{"compound": "tetragonal CePaN2Te", "space_group": "I4mm", "method": "HSE06", "calculated least direct gap [eV]": 1.75}
{"compound": "triclinic CaZnMn(AsO4)2(OH)·H2O", "space_group": "P1", "method": "r2SCAN+U", "calculated least direct gap [eV]": 1.94}
{"compound": "trigonal Mg2ZnAs2", "space_group": "P3m1", "method": "HSE06", "calculated least direct gap [eV]": 1.44}
{"compound": "monoclinic BaMnB2O5", "space_group": "P21/c", "method": "r2SCAN+U", "calculated least direct gap [eV]": 3.26}
{"compound": "monoclinic C6Te2F12", "space_group": "P21/c", "method": "HSE06", "calculated least direct gap [eV]": 3.02}
{"compound": "Nb2Ir2SnGe", "space_group": "Pm", "method": "HSE06", "calculated least direct gap [eV]": 1.55, "calculated band gap with spin-orbit coupling [eV]": 1.20, "calculated least direct gap with spin-orbit coupling [eV]": 1.48}
{"compound": "GaAl2As3", "space_group": "Cc", "method": "GW (G0W0 from r2SCAN)", "calculated least direct gap [eV]": 2.61, "quasiparticle weight at valence top": 0.78, "quasiparticle weight at conduction bottom": 0.80, "calculated band gap with spin-orbit coupling [eV]": 2.30, "calculated least direct gap with spin-orbit coupling [eV]": 2.51}
{"compound": "orthorhombic CaTe2O7", "space_group": "Imma", "method": "HSE06", "calculated least direct gap [eV]": 2.63}